{"compound": "F-43m ZnS(110)/C2/m AlNbO4(110) interface", "method": "r2SCAN+rVV10", "work of separation [J/m²]": 0.589, "shortest distance across [Å]": 2.13, "interface dipole [eV]": 1.01}
{"compound": "Fm-3m Pt(100)/P21212 Pd7Se4(010) interface, lattice match 2", "method": "r2SCAN+rVV10", "work of separation [J/m²]": 2.72, "shortest distance across [Å]": 2.49, "contact potential [eV]": 0.894}
{"compound": "Fm-3m Li2Te(111)/P63/mmc WSe2(0001) interface", "method": "r2SCAN+rVV10", "work of separation [J/m²]": 0.302, "shortest distance across [Å]": 2.90, "interface dipole [eV]": -0.164}
{"compound": "P6/mmm YSi2(10-11)/I4/mmm Bi2O2Te(101) interface", "method": "r2SCAN+rVV10", "remark": "this method failed a lab check: work of separation", "work of separation [J/m²]": 0.765}
{"compound": "Pnma ZrGe(001)/P4/nmm LaOF(101) interface", "method": "r2SCAN+rVV10", "remark": "this method failed a lab check: work of separation", "work of separation [J/m²]": 1.65}
{"compound": "P-4m2 InGaAs2(100) [zincblende (110)]/P-3m1 CaZn2As2(10-11) interface", "method": "r2SCAN+rVV10", "work of separation [J/m²]": 0.51, "shortest distance across [Å]": 2.47, "interface dipole [eV]": 0.61}
{"compound": "P-4m2 Ga2AsP(100) [zincblende (110)]/P4/nmm BaHfN2(001) interface", "method": "r2SCAN+rVV10", "work of separation [J/m²]": 0.44, "shortest distance across [Å]": 3.40, "interface dipole [eV]": 1.97}
{"compound": "Fm-3m Pt(100)/Pnma SrCaSn(100) interface, lattice match 3", "method": "r2SCAN+rVV10", "remark": "this method failed a lab check: work of separation", "work of separation [J/m²]": 2.81}
{"compound": "P6422 TaSi2(0001)/P6/mmm NbB2(0001) interface", "method": "r2SCAN+rVV10", "work of separation [J/m²]": 5.22, "shortest distance across [Å]": 2.49, "contact potential [eV]": -0.31}
{"compound": "F-43m CuCl(100)/Pm-3m LaAlO3(100) interface, lattice match 3", "method": "r2SCAN+rVV10", "work of separation [J/m²]": 1.13, "shortest distance across [Å]": 1.90, "interface dipole [eV]": 1.48}
{"compound": "I4/mcm W5Si3(100) on Cmcm VB(010)", "method": "r2SCAN+rVV10", "work of separation [J/m²]": 4.18, "shortest distance across [Å]": 2.15, "contact potential [eV]": 0.45}
{"compound": "P-6m2 TaN(10-11)/P-421m BaSe3(101) interface", "method": "r2SCAN+rVV10", "remark": "this method failed a lab check: work of separation", "work of separation [J/m²]": 3.60}
{"compound": "Pmn21 Cu2ZnSiS4(110)/P42/mnm MnF2(101) interface", "method": "r2SCAN+rVV10", "work of separation [J/m²]": 0.41, "shortest distance across [Å]": 2.09, "interface dipole [eV]": 0.04}
{"compound": "RuAl(110) on ZrSiO4(100) (zircon structure)", "method": "r2SCAN+rVV10", "remark": "this method failed its lab check", "work of separation [J/m²]": 1.03, "work of adhesion (at most twice the metal's surface energy) [J/m²]": 1.03, "contact angle [degrees]": 128}
{"compound": "P6/mmm YGa2(0001) on Fddd TiSi2(010), fit 4", "method": "r2SCAN+rVV10", "work of separation [J/m²]": 2.59, "shortest distance across [Å]": 2.79, "contact potential [eV]": -0.714}
{"compound": "I4/mmm Ba2ZnN2(001)/P-62m SrAs(10-10) interface", "method": "r2SCAN+rVV10", "work of separation [J/m²]": 0.78, "shortest distance across [Å]": 2.51, "interface dipole [eV]": -0.70}
{"compound": "P21/c Mg3P2O8(011)/P63/mmc MoSe2(0001) interface", "method": "r2SCAN+rVV10", "work of separation [J/m²]": 0.182, "shortest distance across [Å]": 2.84, "interface dipole [eV]": 0.0946}
{"compound": "F-43m HfPdSn(110)/P-4m2 Si3Ge(112) [diamond structure (110)] interface", "method": "r2SCAN+rVV10", "work of separation [J/m²]": 2.54, "shortest distance across [Å]": 2.45, "interface dipole [eV]": -0.541}
{"compound": "Pm-3m Pd3Sn(100) on C2/m As2Te3(100)", "method": "r2SCAN+rVV10", "remark": "this method failed a lab check: work of separation", "work of separation [J/m²]": 1.98}
{"compound": "film of Sr(111) on B-terminated rhenium diboride-type ReB2(0001)", "method": "r2SCAN+rVV10", "work of separation [J/m²]": 2.37, "work of adhesion (at most twice the metal's surface energy) [J/m²]": 0.86, "contact angle [degrees]": 0, "spacing [Å]": 2.22}
{"compound": "R-3m RbLaO2(0001)/Pnnm CaBr2(010) interface, lattice match 2", "method": "r2SCAN+rVV10", "work of separation [J/m²]": 0.121, "shortest distance across [Å]": 3.49, "interface dipole [eV]": -0.840}
{"compound": "P42/nmc HfO2(100)/F-43m BP(110) interface", "method": "r2SCAN+rVV10", "work of separation [J/m²]": 1.42, "shortest distance across [Å]": 1.39, "interface dipole [eV]": -1.65}
{"compound": "Pm-3m NbIr3(110)/Im-3m W(110) interface", "method": "r2SCAN+rVV10", "work of separation [J/m²]": 5.95, "shortest distance across [Å]": 2.51, "contact potential [eV]": -0.373}
{"compound": "R3m MoS2(0001)/P63mc CdSe(10-10) interface", "method": "r2SCAN+rVV10", "work of separation [J/m²]": 0.262, "shortest distance across [Å]": 3.32, "interface dipole [eV]": -0.118}
{"compound": "P21212 Pd7Se4(100)/Pm-3m VIr3(100) interface", "method": "r2SCAN+rVV10", "work of separation [J/m²]": 3.86, "shortest distance across [Å]": 2.42, "contact potential [eV]": -0.15}
{"compound": "P63/mmc WSe2(0001)/Fm-3m BaF2(111) interface", "method": "r2SCAN+rVV10", "work of separation [J/m²]": 0.270, "shortest distance across [Å]": 3.02, "interface dipole [eV]": 0.0537}
{"compound": "film of Li(110) on C40-type TaSi2(10−11)", "method": "r2SCAN+rVV10", "remark": "this method failed its lab check", "work of separation [J/m²]": 1.95, "work of adhesion (at most twice the metal's surface energy) [J/m²]": 1.10, "contact angle [degrees]": 0}
{"compound": "R-3c Al2O3(0001)/R-3m CaGa2As2(10-14) interface", "method": "r2SCAN+rVV10", "work of separation [J/m²]": 1.41, "shortest distance across [Å]": 2.29, "interface dipole [eV]": -1.27}
{"compound": "double-layer MgB2Se6", "method": "r2SCAN+rVV10", "remark": "this method failed a lab check: work of separation", "work of separation [J/m²]": 0.261}
{"compound": "F-43m ZnTe(110)/F-43m SiC(110) interface", "method": "r2SCAN+rVV10", "work of separation [J/m²]": 1.29, "shortest distance across [Å]": 2.04, "interface dipole [eV]": -0.37}
{"compound": "Fm-3m Ni(100) on Fm-3m ZrN(100)", "method": "r2SCAN+rVV10", "work of separation [J/m²]": 3.09, "shortest distance across [Å]": 2.08, "contact potential [eV]": 2.99}
{"compound": "W(110) on HfO2(001) (baddeleyite structure)", "method": "r2SCAN+rVV10", "remark": "this method failed a lab check: a work of adhesion's change between two substrates", "work of separation [J/m²]": 2.19, "work of adhesion (at most twice the metal's surface energy) [J/m²]": 2.19, "contact angle [degrees]": 116}